Computed values

| Compound | Symmetry | Functional | Unit-cell volume [Å³] | Number of formula units Z |
|---|---|---|---|---|
| CdCaBr4 | P2/m, #10 | PBE+D4 | 183.1 | 1 |